Computed values

## amorphous zirconium-aluminum-oxygen (18.2 at.% Zr, 18.2 at.% Al and 63.6 at.% O), Si-on-O substitution, average over sites
HSE06 results
remark: this method failed its lab check; a learned potential made the glass
effective correlation energy U for charge state +1: -0.84 eV
effective correlation energy U for charge state -1: -0.32 eV

## amorphous aluminum-oxygen (40 at.% Al and 60 at.% O), Bi-on-Al substitution, average over sites
HSE06 results
remark: this method failed its lab check; a learned potential made the glass; only 3 of 6 sites gave a value
effective correlation energy U for charge state +1: 0.05 eV
effective correlation energy U for charge state 0: 3.71 eV

## amorphous zirconium-oxygen (33.3 at.% Zr and 66.7 at.% O), Bi-on-Zr substitution, average over sites
HSE06 results
remark: this method failed its lab check; a learned potential made the glass
effective correlation energy U for charge state 0: -0.37 eV
effective correlation energy U for charge state -1: 3.20 eV

## amorphous scandium-oxygen (40 at.% Sc and 60 at.% O), C interstitial, average over sites
HSE06 results
remark: this method failed its lab check; a learned potential made the glass
effective correlation energy U for charge state +3: -1.48 eV
effective correlation energy U for charge state +2: 1.49 eV
effective correlation energy U for charge state +1: -0.20 eV
effective correlation energy U for charge state 0: -0.06 eV
effective correlation energy U for charge state -1: 0.28 eV
effective correlation energy U for charge state -2: 0.76 eV

## amorphous indium-oxygen (40 at.% In and 60 at.% O), Ni interstitial, average over sites
HSE06 results
remark: this method failed its lab check; a learned potential made the glass; only 2 of 6 sites gave a value
effective correlation energy U for charge state +3: 1.16 eV

## amorphous Ta2O5, Os on Ta's site, mean over sites
HSE06 results
remark: this method failed its lab check; a learned potential made the glass
effective correlation energy U for charge state 0: 0.91 eV
effective correlation energy U for charge state -1: 0.61 eV
effective correlation energy U for charge state -2: 0.59 eV